Calculated properties

With PBEsol, we obtain for V substituting for Ti in TiWPt2Si4 (space group P4/mmm) (1 in 4) a DOS within ~0.4 eV of EF of 0.520 states/eV per atom, a spin polarization near the Fermi level of 2.71 %, a total magnetization of the cell of 1.057 μB and a maximum spin magnetic moment on a single atom of 0.595 μB.